Calculated properties

[r2SCAN with HSE06 band edges] ZnInPS [No. 160], vanadium-for-zinc substitution: zero-phonon line for electron capture in charge state +1 = 0.94 eV, dFC (electron capture, initial charge state +1) = 0.36 eV, mean phonon energy Eph for capture of an electron by the +1 charge state = 27 meV, lower limit of the Huang-Rhys parameter for electron capture at q = +1 = 13.1, classical NMP barrier (e⁻ capture, initial charge state +1) = 0.23 eV, emission peak energy for radiative electron capture in charge state +1 = 0.58 eV
[r2SCAN] Pt₅AgP [No. 123]: D(EF) with spin-orbit interaction = 0.75 per eV per atom